compound & space group & case & theory & energy difference ΔE with respect to the unstrained lattice [meV/atom] & avg. in-plane stress (+ = tension) [GPa] \\
\hline
pyrochlore Lu$_2$Ti$_2$O$_7$ & - & (001) in-plane biaxial strain of +1%, no out-of-plane cell relaxation & DFT-r2SCAN & 3.509 & 4.841 \\
orthorhombic NbVO$_5$ & Pmn2$_1$ & (001)-plane biaxial strain: +1.6% & PET-MAD-S 1.6 (machine-learned potential) & 2.858 & 2.104 \\